DFT results

DFT (r2SCAN) gives Er2TiTa2Si4 (space group Pnma, #62) a unit cell volume (36 atoms) of 631.1 Å³.
r2SCAN+rVV10 gives Cs2Pd2CoS4 (space group Fmmm, #69) a cell volume (36 atoms) of 913.7 Å³.
LAK gives RhZnCu4 (space group F-43m, #216) a volume of the unit cell of 316.8 Å³ and a number of atoms in the cell of 24.
DFT (r2SCAN) gives Rb2LiAlH6 (space group P-3m1) a unit cell volume of 145.6 Å³, a number of formula units Z of 1 and a volume per atom of 14.56 Å³.
DFT (r2SCAN) predicts that Fe2CoPt5 (space group Pbam, #55) has a unit-cell volume of 226.9 Å³ and a number of atoms in the cell of 16.
r2SCAN+U gives NiScF7 (space group P21) a volume of the conventional unit cell of 206.8 Å³ and a number of atoms in the cell of 18.
DFT (r2SCAN) predicts that MnVMoO6 (space group P1, #1) has a volume of the unit cell (9 atoms) of 104.4 Å³.
DFT (r2SCAN) gives zinc sulphide (ZnS) (space group P63mc, #186) a conventional cell volume of 626.2 Å³ and a number of formula units Z of 16.